## Hf2Rh2GaAl (space group P-6m2)
PBEsol results
conventional cell volume: 96.07 Å³
number of atoms in the cell: 6
volume per atom: 16.01 Å³